First-principles data

r2SCAN shifted to the HSE06 gap predicts that AlAuS2 in P63/mmc, #194 has a calculated onset energy in excess of the band gap Eg of 0.47 eV, a direct optical absorption onset E_onset at 10 μm⁻¹ of 3.25 eV, a direct absorption coefficient at 589 nm of 0.00 per μm and an ideal solar cell efficiency η (thickness L = 0.5 μm, direct absorption) of 4.7 %. r2SCAN+rVV10 shifted to the HSE06 gap predicts that N2H3I3 in P21/m, #11 has a calculated onset energy in excess of the band gap Eg of 0.32 eV, a direct optical absorption onset E_onset at 10 μm⁻¹ of 2.27 eV, a direct absorption coefficient at 589 nm of 7.3 per μm and an ideal solar cell efficiency η (thickness L = 0.5 μm, direct absorption) of 21.7 %. r2SCAN+rVV10 shifted to the HSE06 gap predicts that IrGdI6 in C2, #5 has a calculated onset energy in excess of the band gap Eg of 0.26 eV, a direct optical absorption onset E_onset at 10 μm⁻¹ of 2.93 eV, a direct absorption coefficient at 589 nm of 0.00 per μm and an ideal solar cell efficiency η (thickness L = 0.5 μm, direct absorption) of 7.1 %. r2SCAN shifted to the HSE06 gap + spin-orbit coupling predicts that BiNpO4(OH)2 in P-1 has a calculated onset energy in excess of the band gap Eg of 0.09 eV, a direct optical absorption onset E_onset at 10 μm⁻¹ of 3.14 eV, a direct absorption coefficient at 589 nm of 0.00 per μm and an ideal solar cell efficiency η (thickness L = 0.5 μm, direct absorption) of 14.3 %. r2SCAN+rVV10 shifted to the HSE06 gap predicts that IrCaLi2Cl8 in P-1, #2 has a calculated onset energy in excess of the band gap Eg of 0.05 eV and a direct optical absorption onset E_onset at 10 μm⁻¹ of 1.70 eV. r2SCAN shifted to the HSE06 gap + spin-orbit coupling gives Bi3Sr6As in P21/c, #14 a calculated onset energy in excess of the band gap Eg of 0.00 eV, a direct optical absorption onset E_onset at 10 μm⁻¹ of 1.59 eV, a direct absorption coefficient at 589 nm of 27 per μm and an ideal solar cell efficiency η (thickness L = 0.5 μm, direct absorption) of 15.3 %. r2SCAN+rVV10 shifted to the HSE06 gap predicts that SrCaMgSbAs in Cmc21 has a calculated onset energy in excess of the band gap Eg of 0.14 eV, a direct optical absorption onset E_onset at 10 μm⁻¹ of 2.47 eV, a direct absorption coefficient at 589 nm of 6.2 per μm and an ideal solar cell efficiency η (thickness L = 0.5 μm, direct absorption) of 25.3 %. r2SCAN+U shifted to the HSE06 gap gives Fe2VO4 in C2/m a calculated onset energy in excess of the band gap Eg of 0.89 eV, a direct optical absorption onset E_onset at 10 μm⁻¹ of 2.48 eV, a direct absorption coefficient at 589 nm of 0.00 per μm and an ideal solar cell efficiency η (thickness L = 0.5 μm, direct absorption) of 8.6 %. r2SCAN shifted to the HSE06 gap predicts that AgMg(SeO3)2 in C2/m has a calculated onset energy in excess of the band gap Eg of 0.07 eV, a direct optical absorption onset E_onset at 10 μm⁻¹ of 2.18 eV, a direct absorption coefficient at 589 nm of 0.00 per μm and an ideal solar cell efficiency η (thickness L = 0.5 μm, direct absorption) of 17.9 %. r2SCAN+rVV10 shifted to the HSE06 gap predicts that AuHgK2Cl6 in C2/m, #12 has a calculated onset energy in excess of the band gap Eg of 0.04 eV, a direct optical absorption onset E_onset at 10 μm⁻¹ of 1.58 eV, a direct absorption coefficient at 589 nm of 0.00 per μm and an ideal solar cell efficiency η (thickness L = 0.5 μm, direct absorption) of 12.9 %. r2SCAN+U shifted to the HSE06 gap gives ZnMnO2 in Pna21 a calculated onset energy in excess of the band gap Eg of 0.08 eV, a direct optical absorption onset E_onset at 10 μm⁻¹ of 4.60 eV, a direct absorption coefficient at 589 nm of 0.00 per μm and an ideal solar cell efficiency η (thickness L = 0.5 μm, direct absorption) of 16.1 %. r2SCAN+rVV10 shifted to the HSE06 gap gives BeSiSb2 in I-42d a calculated onset energy in excess of the band gap Eg of 1.27 eV, a direct optical absorption onset E_onset at 10 μm⁻¹ of 2.44 eV, a direct absorption coefficient at 589 nm of 0.24 per μm and an ideal solar cell efficiency η (thickness L = 0.5 μm, direct absorption) of 6.5 %. r2SCAN shifted to the HSE06 gap gives Sr3La2PuN6 in C2/m a calculated onset energy in excess of the band gap Eg of 0.32 eV, a direct optical absorption onset E_onset at 10 μm⁻¹ of 1.68 eV, a direct absorption coefficient at 589 nm of 6.7 per μm and an ideal solar cell efficiency η (thickness L = 0.5 μm, direct absorption) of 23.1 %. r2SCAN shifted to the HSE06 gap gives RuBaNa2F8 in P2/m, #10 a calculated onset energy in excess of the band gap Eg of 1.43 eV, a direct optical absorption onset E_onset at 10 μm⁻¹ of 6.20 eV, a direct absorption coefficient at 589 nm of 0.00 per μm and an ideal solar cell efficiency η (thickness L = 0.5 μm, direct absorption) of 0.6 %. r2SCAN shifted to the HSE06 gap + spin-orbit coupling gives Bi4RuI2 in I4/m, #87 a calculated onset energy in excess of the band gap Eg of 0.08 eV, a direct optical absorption onset E_onset at 10 μm⁻¹ of 1.42 eV, a direct absorption coefficient at 589 nm of 26 per μm and an ideal solar cell efficiency η (thickness L = 0.5 μm, direct absorption) of 29.5 %. r2SCAN shifted to the HSE06 gap gives NdSF in P4/nmm (remark: 4f levels left out) a calculated onset energy in excess of the band gap Eg of 0.47 eV, a direct optical absorption onset E_onset at 10 μm⁻¹ of 4.54 eV, a direct absorption coefficient at 589 nm of 0.00 per μm and an ideal solar cell efficiency η (thickness L = 0.5 μm, direct absorption) of 9.7 %. r2SCAN shifted to the HSE06 gap gives Cd2CaSrO4 in Cmmm, #65 a calculated onset energy in excess of the band gap Eg of 0.65 eV, a direct optical absorption onset E_onset at 10 μm⁻¹ of 3.50 eV, a direct absorption coefficient at 589 nm of 0.25 per μm and an ideal solar cell efficiency η (thickness L = 0.5 μm, direct absorption) of 12.3 %. r2SCAN+rVV10 shifted to the HSE06 gap gives Pm2PrRb3Te6 in C2/m, #12 (remark: 4f levels left out) a calculated onset energy in excess of the band gap Eg of 0.74 eV, a direct optical absorption onset E_onset at 10 μm⁻¹ of 2.78 eV, a direct absorption coefficient at 589 nm of 0.00 per μm and an ideal solar cell efficiency η (thickness L = 0.5 μm, direct absorption) of 6.6 %. r2SCAN shifted to the HSE06 gap predicts that Zn6K2O7 in P42/mnm, #136 has a calculated onset energy in excess of the band gap Eg of 0.14 eV, a direct optical absorption onset E_onset at 10 μm⁻¹ of 3.84 eV, a direct absorption coefficient at 589 nm of 0.00 per μm and an ideal solar cell efficiency η (thickness L = 0.5 μm, direct absorption) of 8.2 %. r2SCAN+U shifted to the HSE06 gap gives V4Mn3Cs3O16 in P-1, #2 a calculated onset energy in excess of the band gap Eg of 0.47 eV, a direct optical absorption onset E_onset at 10 μm⁻¹ of 4.32 eV, a direct absorption coefficient at 589 nm of 0.00 per μm and an ideal solar cell efficiency η (thickness L = 0.5 μm, direct absorption) of 7.0 %. r2SCAN shifted to the HSE06 gap + spin-orbit coupling gives ZrInAgTe3 in P21/m, #11 a calculated onset energy in excess of the band gap Eg of 0.10 eV, a direct optical absorption onset E_onset at 10 μm⁻¹ of 0.89 eV, a direct absorption coefficient at 589 nm of 42 per μm and an ideal solar cell efficiency η (thickness L = 0.5 μm, direct absorption) of 1.9 %. r2SCAN+U shifted to the HSE06 gap predicts that MoGaO3 in C2/c, #15 has a calculated onset energy in excess of the band gap Eg of 0.78 eV, a direct optical absorption onset E_onset at 10 μm⁻¹ of 4.44 eV, a direct absorption coefficient at 589 nm of 0.00 per μm and an ideal solar cell efficiency η (thickness L = 0.5 μm, direct absorption) of 4.6 %. r2SCAN shifted to the HSE06 gap predicts that MoAgAsO6 in P-31c, #163 has a calculated onset energy in excess of the band gap Eg of 0.27 eV, a direct optical absorption onset E_onset at 10 μm⁻¹ of 2.34 eV, a direct absorption coefficient at 589 nm of 7.4 per μm and an ideal solar cell efficiency η (thickness L = 0.5 μm, direct absorption) of 22.4 %. r2SCAN+rVV10 shifted to the HSE06 gap gives Cs2YScSe4 in P-3m1 a calculated onset energy in excess of the band gap Eg of 0.78 eV, a direct optical absorption onset E_onset at 10 μm⁻¹ of 3.35 eV, a direct absorption coefficient at 589 nm of 0.00 per μm and an ideal solar cell efficiency η (thickness L = 0.5 μm, direct absorption) of 1.9 %. r2SCAN+rVV10 shifted to the HSE06 gap gives NpScK2S4 in P2/m, #10 a calculated onset energy in excess of the band gap Eg of 0.02 eV, a direct optical absorption onset E_onset at 10 μm⁻¹ of 2.09 eV, a direct absorption coefficient at 589 nm of 11 per μm and an ideal solar cell efficiency η (thickness L = 0.5 μm, direct absorption) of 31.6 %. r2SCAN+U+rVV10 shifted to the HSE06 gap gives MoTlBr6 in P-1, #2 a calculated onset energy in excess of the band gap Eg of 0.07 eV, a direct optical absorption onset E_onset at 10 μm⁻¹ of 1.40 eV, a direct absorption coefficient at 589 nm of 20 per μm and an ideal solar cell efficiency η (thickness L = 0.5 μm, direct absorption) of 29.5 %. r2SCAN shifted to the HSE06 gap predicts that Th2N3H in P3m1, #156 has a calculated onset energy in excess of the band gap Eg of 0.75 eV, a direct optical absorption onset E_onset at 10 μm⁻¹ of 3.57 eV, a direct absorption coefficient at 589 nm of 0.00 per μm and an ideal solar cell efficiency η (thickness L = 0.5 μm, direct absorption) of 2.8 %. r2SCAN+rVV10 shifted to the HSE06 gap predicts that In2Li2Se3S in C2, #5 has a calculated onset energy in excess of the band gap Eg of 0.09 eV, a direct optical absorption onset E_onset at 10 μm⁻¹ of 3.51 eV, a direct absorption coefficient at 589 nm of 0.00 per μm and an ideal solar cell efficiency η (thickness L = 0.5 μm, direct absorption) of 7.3 %. r2SCAN shifted to the HSE06 gap gives In3BiNa4S8 in R-3m, #166 a calculated onset energy in excess of the band gap Eg of 1.03 eV, a direct optical absorption onset E_onset at 10 μm⁻¹ of 3.14 eV, a direct absorption coefficient at 589 nm of 0.00 per μm and an ideal solar cell efficiency η (thickness L = 0.5 μm, direct absorption) of 2.4 %. r2SCAN+rVV10 shifted to the HSE06 gap gives Rb2NbPdS4 in Fddd a calculated onset energy in excess of the band gap Eg of 0.19 eV, a direct optical absorption onset E_onset at 10 μm⁻¹ of 1.32 eV and an ideal solar cell efficiency η (thickness L = 0.5 μm, direct absorption) of 25.8 %. r2SCAN shifted to the HSE06 gap gives Na2Cd3O4 in C2/m a calculated onset energy in excess of the band gap Eg of 0.98 eV, a direct optical absorption onset E_onset at 10 μm⁻¹ of 2.77 eV, a direct absorption coefficient at 589 nm of 0.64 per μm and an ideal solar cell efficiency η (thickness L = 0.5 μm, direct absorption) of 13.0 %. r2SCAN+rVV10 shifted to the HSE06 gap predicts that BaSrMnSe3 in Pnma has a calculated onset energy in excess of the band gap Eg of 0.38 eV, a direct optical absorption onset E_onset at 10 μm⁻¹ of 3.47 eV, a direct absorption coefficient at 589 nm of 0.00 per μm and an ideal solar cell efficiency η (thickness L = 0.5 μm, direct absorption) of 4.0 %.